DFT results

r²SCAN+rVV10 with HSE06 band edges run on Cmcm NbB(001) on C2/c Ba2ZnO3(001) (remark: this method failed a lab check: a barrier's change between two metals on one substrate) finished: electron barrier = 1.17 eV, hole barrier = 3.30 eV
r²SCAN+rVV10 with HSE06 band edges run on P6/mmm CoSn(20-21) on Pa-3 MgTe2(100) (remark: this method failed a lab check: a barrier's change between two metals on one substrate) finished: electron barrier = 0.89 eV, hole barrier = 0.85 eV
r²SCAN+rVV10 with HSE06 band edges run on film of TiAl3(001) on tetragonal BaTiO3(110) (remark: this method failed a lab check: a barrier's change between two metals on one substrate) finished: electron barrier = 0.0496 eV, hole barrier = 3.23 eV
r²SCAN+rVV10 with HSE06 band edges run on TiAl(101) in contact with Sr-terminated SrZrO3(101) (orthorhombic perovskite structure) finished: electron barrier = 0.99 eV
r²SCAN with HSE06 band edges run on Pt2Si/AlGaSb2(001) Schottky contact (remark: this method failed a lab check: a barrier's change between two contacts on one III–V crystal; this method failed a lab check: a barrier's change between two nitrides or other such compounds on Si or Ge) finished: electron barrier = 0.42 eV, hole barrier = 0.43 eV
r²SCAN+rVV10 with HSE06 band edges run on film of Lu(10-11) on SnO2(110) (remark: this method failed a lab check: a barrier's change between two metals on one substrate) finished: electron barrier = -0.78 eV, hole barrier = 3.63 eV
r²SCAN with HSE06 band edges run on Sc/Si(001) Schottky contact finished: electron barrier = 0.184 eV, hole barrier = 0.935 eV [measured: Sc on Si: Schottky barrier for electrons 0.3 eV (lightly doped n-type, diode saturation current); Sc on Si (amorphous, a-Si:H): Schottky barrier for holes 0.97 eV (film, hydrogenated amorphous Si, p-type, no intentional insulating layer, dark I-V)]
r²SCAN+rVV10 with HSE06 band edges run on film of Nb3Te(110) on MgSc2S4(110) (remark: this method failed a lab check: a barrier's change between two metals on one substrate) finished: electron barrier = 0.08 eV, hole barrier = 2.53 eV
r²SCAN+rVV10 with HSE06 band edges run on Sr(001) in contact with AlN(10−10) (wurtzite structure) finished: electron barrier = 2.44 eV
r²SCAN+rVV10 with HSE06 band edges run on film of Cu(111) on KTbS2(10-14), coincidence cell 3 (remark: this method failed a lab check: a barrier's change between two metals on one substrate; 4f levels left out) finished: electron barrier = 0.808 eV, hole barrier = 2.33 eV
r²SCAN+rVV10 with HSE06 band edges run on film of Bi(01-12) on Ca2PI(10-14) (remark: this method failed a lab check: a barrier's change between two metals on one substrate) finished: electron barrier = 1.08 eV, hole barrier = 1.25 eV
r²SCAN+rVV10 with HSE06 band edges run on film of TbMg(100) on Cu2CdGeTe4(001) (remark: this method failed a lab check: a barrier's change between two metals on one substrate; 4f levels left out) finished: electron barrier = 0.45 eV, hole barrier = 0.07 eV